Calculated properties

compound & space group & theory & result \\
\hline
trigonal Mo2VKO8 & P-3m1 & r2SCAN+rVV10 & conventional cell volume 189.8 Å³; number of atoms in the cell 12; volume per atom 15.82 Å³ \\
InTaO4 & Cmcm & TPSS & cell volume V (24 atoms) 367.0 Å³ \\
triclinic Au2SnH8 & P-1 & r2SCAN+D3(BJ) & cell volume (11 atoms) 122.4 Å³ \\
tetragonal TaN & I4_1md & DFT (PBEsol) & conventional cell volume 85.02 Å³; number of formula units Z 4; volume per atom 10.63 Å³ \\
hexagonal Ni2ZrGe & P6_3/mmc & MACE-MPA-0 (machine-learned potential) & unit cell volume 116.0 Å³; number of atoms in the cell 8 \\
tetragonal Cu3Sc2Ca & P4/mmm & DFT (r2SCAN) & volume of the conventional unit cell (Z = 1) 110.6 Å³ \\
trigonal Mg14Sc2N3 & P-3m1 & DFT (PBEsol) & volume of the conventional unit cell (19 atoms) 359.7 Å³ \\
monoclinic Cs3BS3 & P2_1/c & DFT (r2SCAN) & cell volume (Z = 4) 993.4 Å³ \\
AuIn2Sn2 & Aea2 & MACE-MPA-0 (machine-learned potential) & cell volume 515.7 Å³; number of atoms in the cell 20 \\
hexagonal Li3Sb & P63/mmc & PET-OMat-S+D3(BJ) (machine-learned potential) & unit cell volume (Z = 2) 145.9 Å³ \\
trigonal Sb4TeSe3Br4 & P3m1 & HSE06+D3 & unit-cell volume (12 atoms) 376.9 Å³ \\
orthorhombic Zr2SrBaO6 & Pmn2_1 & DFT (PBE) & unit cell volume (20 atoms) 294.2 Å³ \\
rhombohedral WTa3C4 & R-3m & PET-OMAD-S (machine-learned potential) & unit-cell volume (hexagonal axes) 258.4 Å³; number of formula units Z 3; volume per atom 10.77 Å³ \\
Zr2Ge & I4/mcm & HISS & cell volume V 237.9 Å³; number of atoms in the cell 12 \\
tetragonal Mn2MgCa2As2O2 & I4/mmm & DFT (r2SCAN) & unit-cell volume 292.3 Å³; number of atoms in the cell 18 \\
Cs3SiS3 & C2/m & r2SCAN+rVV10 & cell volume V (Z = 4) 943.0 Å³; volume per atom 33.68 Å³ \\
tetragonal SnMgO2 & I4mm & DFT (r2SCAN) & volume of the conventional unit cell (Z = 2) 135.6 Å³; volume per atom 16.95 Å³ \\
orthorhombic HgCdSSe & P222_1 & DFT (r2SCAN) & volume of the unit cell 220.0 Å³; number of atoms in the cell 8 \\
Pd2GeSi & P4/mmm & DFT (PBE) & unit cell volume 60.60 Å³; number of formula units Z 1 \\
monoclinic C24H14N2O2Te2 & P2_1/c & HSE06+D3 & unit cell volume (88 atoms) 986.9 Å³ \\
triclinic AlScMnS2Se2 & P1 & BEEF-vdW & unit cell volume (7 atoms) 184.7 Å³; volume per atom 26.38 Å³ \\
trigonal Ge3Sn4 & P-3m1 & DFT (PBEsol) & unit-cell volume 169.1 Å³; number of formula units Z 1 \\
triclinic V3KTe3 & P-1 & r2SCAN+rVV10 & volume of the conventional unit cell 362.9 Å³; number of atoms in the cell 14; volume per atom 25.92 Å³ \\
tetragonal Al2RbKSi2 & P4mm & DFT (LDA) & unit cell volume 146.0 Å³; number of formula units Z 1 \\
tetragonal InBi2O4Cl & P4/mmm & DFT (r2SCAN) & cell volume 129.6 Å³; number of atoms in the cell 8 \\
MoRh6Ga & P4/mmm & DFT (PBEsol) & unit-cell volume (8 atoms) 109.5 Å³; volume per atom 13.69 Å³ \\
monoclinic OsLaBa2O6 & C2/m & DFT (r2SCAN) & volume of the unit cell 316.2 Å³; number of formula units Z 2 \\
orthorhombic ReTaSi & Ima2 & DFT (PBEsol) & volume of the conventional unit cell (36 atoms) 532.1 Å³; volume per atom 14.78 Å³ \\
monoclinic AgPd2Sr2 & C2/c & HISS & unit cell volume (Z = 4) 501.1 Å³ \\
rhombohedral PaAg2SbO6 & R3 & DFT (r2SCAN) & volume of the unit cell (hexagonal axes) 438.0 Å³; number of formula units Z 3; volume per atom 14.60 Å³ \\
Nb5Al3B & P63/mcm & DFT (r2SCAN) & volume of the unit cell 285.8 Å³; number of formula units Z 2 \\
tetragonal Ba3SiO5 & I4/mcm & DFT (r2SCAN) & volume of the unit cell (36 atoms) 600.5 Å³ \\